Calculated properties

Task: estimate the SevenNet-l3i5 (machine-learned potential) result for Co<sub>7</sub>NiGe<sub>4</sub> in C2/m, #12.
Answer: unit cell volume (24 atoms) 280.2 Å³

Q: What does GGA-PBEsol give for CsKIn<sub>2</sub>Pb<sub>2</sub> in P4mm, #99?
A: The unit cell volume is 221.8 Å³ and the number of formula units Z is 1.

Q: What does optB88-vdW give for NbWMo<sub>2</sub>Se<sub>8</sub> in Imm2, #44?
A: The unit cell volume is 521.6 Å³ and the number of formula units Z is 2.

Q: What does vdW-DF-C09 give for Sc<sub>3</sub>In in Pm-3m, #221?
A: The unit cell volume (4 atoms) is 88.89 Å³.

Q: What does HSE give for K2Au2SnS4 in P-1 (remark: it relaxed far from the starting structure)?
A: The unit cell volume (Z = 2) is 581.6 Å³.

Task: estimate the r2SCAN+D3(BJ) result for eta-Hf<sub>3</sub>N<sub>2</sub> in R-3m, #166.
Answer: unit cell volume (hexagonal axes, Z = 3) 205.9 Å³

Q: What does r²SCAN give for Nd<sub>3</sub>CuAl<sub>5</sub> in Imma, #74?
A: The unit cell volume is 748.8 Å³, the number of atoms in the cell is 36 and the volume per atom is 20.80 Å³.

Task: estimate the r²SCAN result for Li<sub>2</sub>MgCl<sub>4</sub> in Cmmm, #65.
Answer: unit cell volume (14 atoms) 273.3 Å³